Calculated properties

- RbMgAuTe2 (Cmme): r2SCAN+rVV10 shifted to the HSE06 gap n(0) 2.40, optical permittivity ε_opt 5.76, refractive index at a wavelength of 589 nm 2.58, birefringence Δn at long wavelengths 0.123, birefringence at a wavelength of 589 nm 0.125, Abbe coefficient 9.6